tetragonal V5Mn2Zn3 in P4/mmm by r²SCAN (remark: the magnetic order is undecided) → magnetic moment per atom 0.0 Bohr magnetons per atom
Cu2Zn3Ga in P-3m1 by r²SCAN → net transport spin polarization along the majority-spin direction 0.00 %, lowest intraband plasma frequency over all polarization directions 7.72 eV, free-carrier plasma frequency along the direction where it is highest 7.86 eV, resistivity × mean free path (ρλ) 10.7 10⁻¹⁶ Ω m², ρλ along the best axis 10.4 10⁻¹⁶ Ω m², product of bulk resistivity and mean free path along the least favourable axis 10.8 10⁻¹⁶ Ω m²
tetragonal La2Pd4Zn3Sn in P-4m2 by r²SCAN → absorption cross section per unit volume of a small sphere in water from 400 to 700 nm 25 μm²/μm³, absorption cross section per unit volume of a small sphere in water from 700 to 1350 nm 5.1 μm²/μm³
cubic BAs (110) with a cubic MgAu (110) overlayer by r2SCAN+rVV10 → minimum atom–atom distance between film and substrate 2.28 angstrom, interface dipole -1.09 eV
triclinic Fe2(C2O4)(HPO4)2·2H2O in P-1 by r2SCAN+U+rVV10 → elastic constant C44 36.0 GPa, elastic constant C55 16.1 GPa, elastic constant C66 20.4 GPa, elastic constant C14 6.5 GPa, elastic constant C15 5.0 GPa, elastic constant C16 -1.0 GPa
Cu2MnAlSe4 in I-42m by r²SCAN → number of 3d electrons per copper atom in filled states 9.7, occupied Cu 3d band center relative to the Fermi level -1.99 eV, number of 3d electrons per manganese atom in filled states 5.3, occupied Mn 3d band center relative to the Fermi level -3.09 eV, number of 3p electrons per aluminum atom in filled states 1.7, number of 4p electrons per selenium atom in filled states 4.8
amorphous Si0.9Al0.1O1.95 gate dielectric on GaN by r²SCAN (remark: a learned potential made the glass) → mass density of the insulator 2.26 g/cm^3, insulator's high-frequency relative permittivity ε∞ 2.16
tetragonal LaGe2NbO8 in I-4 by GGA-PBEsol → lowest zone-center optical phonon frequency (negative if imaginary) 57.57 1/cm, mean high-frequency relative permittivity 5.455, long-wavelength refractive index n∞ averaged over polarisation directions 2.336, signed birefringence (nε − nω) -0.088
monoclinic Mg2HfZrN4 in P2/m, electron transport by r2SCAN with spin–orbit coupling → peak τ-scaled power factor σS²/τ at 300 K 10 ×10¹⁰ W/(m K² s), peak τ-scaled power factor σS²/τ at 600 K 29 ×10¹⁰ W/(m K² s), peak τ-scaled power factor σS²/τ at 900 K 53 ×10¹⁰ W/(m K² s)
InGa7Sb8 in F-43m, holes by r2SCAN with spin–orbit coupling (remark: The undoped crystal's own electrons and holes change the coefficient by 10 μV/K or more up to 10¹⁸ per cm³ at 300 K, up to 10¹⁹ at 600 K and up to 10¹⁹ at 900 K, and the second set's often at heavier doping and lower temperature too. Those values, of which some even have their sign reversed, hang on the gap, and on giving electrons and holes the same relaxation time. r2SCAN usually makes a gap too narrow. HSE06 gives these bands a gap of 0.42 eV) → peak τ-scaled power factor σS²/τ at 300 K 4.4 ×10¹⁰ W/(m K² s), peak τ-scaled power factor σS²/τ at 600 K 16 ×10¹⁰ W/(m K² s), peak τ-scaled power factor σS²/τ at 900 K 31 ×10¹⁰ W/(m K² s)
orthorhombic ZnSnN2 in Pna21 by r²SCAN → elastic constant C11 259 GPa, elastic constant C12 112 GPa, elastic constant C13 89.7 GPa, elastic constant C22 247 GPa, elastic constant C23 87.4 GPa, elastic constant C33 276 GPa
orthorhombic MnSc2TeO8 in Cmmm by r2SCAN+U shifted to the HSE06 gap → theoretical absorption edge offset above Eg 0.46 eV, optical absorption edge at 10 μm⁻¹ (direct transitions only) 3.75 eV, direct-transition absorption coefficient α(589 nm) 0.00 per μm, photovoltaic efficiency limit of a 0.5 μm film from direct optical transitions 6.5 %